| Formula | Symmetry | Case | Method | Remark | Result |
|---|---|---|---|---|---|
| a-SiAlScON (26.8 at.% Si, 7 at.% Al, 5 at.% Sc, 40.4 at.% O and 20.8 at.% N) | - | - | a learned potential | - | mass density (ρ) 2.815 g/cc; number density (ρN) 80.546 atoms/nm³; average cation coordination 4.240 |
| SrV3O7 | Pmmn | (001) surface plane, Sr-terminated, with 2 O, O and 2 V beneath, from the bulk band edges | r2SCAN+U | - | surface ionization potential (IP) 3.20 eV |
| KAgMgSeS | P-1 | - | PBEsol | - | minimum optical phonon frequency ω_min at the Γ point (imaginary modes negative) 32.32 cm-1; ε∞ (isotropic average) 4.821; orientationally averaged refractive index in the long-wavelength limit 2.196 |
| Nb2MoO8 | P1 | antisite molybdenum on the niobium sublattice, 1a (0, 0, 0) | r2SCAN with HSE06 band edges | further charges may be stable | ZPL for capture of a valence-band hole (initial charge state 0) 2.51 eV; relaxation energy for hole capture in charge state 0 0.86 eV; average phonon energy for hole capture in charge state 0 80 meV; Huang–Rhys factor S (lower bound, hole capture, q = 0) 10.9; classical activation barrier to radiationless hole capture at a centre of charge 0 0.78 eV; peak emission energy Eem for hole capture at charge 0 (if radiative) 1.64 eV |
| Pd6Pt3Al | P21/m | - | r2SCAN | - | average Bader volume of Pd 15.4 Å3; average Bader volume of Pt 16.7 Å3; average Bader volume of Al 5.7 Å3 |
| C15H18O2S | P21 | - | r2SCAN+rVV10 shifted to the HSE06 gap | - | direct optical absorption onset E_onset at 1 μm⁻¹ 4.33 eV; calculated absorption edge offset above Eg 0.09 eV; direct optical absorption onset E_onset at 10 μm⁻¹ 4.60 eV; direct absorption coefficient at 589 nm 0.00 per μm; limiting efficiency of a 0.5-micrometre-thick solar cell based on the direct absorption spectrum 0.0 % |
| Sr2Cu3O5 | Cmmm | Sr(3d) photoemission peak, reference: strontium, in space group 225 | r2SCAN | - | core-level-to-VBM binding energy difference 131.74 eV; core-level shift -2.46 eV; initial-state contribution to the binding energy shift -3.81 eV; screening correction to the initial-state core-level shift 1.35 eV |
| Fe5Co3 | I4/mmm | - | r2SCAN | - | unscreened free-carrier plasma energy ħω_p 5.73 eV; minimum unscreened ħω_p over polarizations 5.60 eV; lowest bulk plasmon energy 6.97 eV; plasmonic quality factor −ε1/ε2 at 633 nm 0.03; solar absorptance at zero transmittance 38 %; visible transmittance T_vis at a film thickness of 10 nm 23 % |
| Cs2LiCrBr6 | P-3m1 | - | PBEsol | - | net magnetization 0.30 μ_B/atom |
| In2SiTe | I-42d | at 300 K | r2SCAN+rVV10 | - | lattice thermal conductivity (kL) 6.1 W m-1 K-1; lattice contribution to thermal conductivity in the isotopically pure limit 6.2 W m-1 K-1; polycrystalline lattice thermal conductivity (100 nm grain size) 3.1 W m-1 K-1; lattice contribution to the thermal diffusivity 5.0 mm²/s; isochoric volumetric heat capacity 1.23 MJ/(m³ K); anharmonic phonon line width in % of frequency (heat-capacity-weighted average) 0.76 |
| Sn2GeSi9 | P3m1 | ε_[0001] = +1.2%, uniaxial | LAK | - | volume per atom 23.3 Å^3/atom |
| Ba4SrAu2O8 | I4/mmm | free carriers (electrons) | HSE06 + spin-orbit coupling | - | thermoelectric power (TEP) at 300 K with doping of 1e+18 per cubic centimetre -471 μV K⁻¹; thermoelectric power (TEP) at 300 K with doping of 1e+19 per cubic centimetre -276 μV K⁻¹; thermoelectric power (TEP) at 300 K with doping of 1e+20 per cubic centimetre -110 μV K⁻¹; thermoelectric power (TEP) at 300 K with doping of 1e+21 per cubic centimetre -34 μV K⁻¹ |
| Y3Pt8Ag | R3m | - | r2SCAN | - | absorption cross section per unit volume of a small sphere in water from 400 to 700 nm 14 μm²/μm³; absorption cross section per unit volume of a small sphere in water from 700 to 1350 nm 5.6 μm²/μm³ |
| Fe3Ge2O8 | P21/c | - | r2SCAN+U | without LO-TO splitting | highest-frequency Γ mode without LO–TO splitting 825 cm-1 |
| lutetium niobate | F-43m | - | r2SCAN+D3(BJ) | - | minimum optical phonon frequency ω_min at the Γ point (imaginary modes negative) 36.71 cm-1; ε∞ (isotropic average) 2.265; orientationally averaged refractive index in the long-wavelength limit 1.505; refractive index difference ne − no 0.000 |
| Fm-3m PbSe(110) deposited on Cmcm Ta3N5(001) | - | - | r2SCAN+rVV10 | - | work of separation per unit area 1.01 J/m^2; shortest distance across the interface 2.39 Å; interface dipole (ID) 0.102 eV |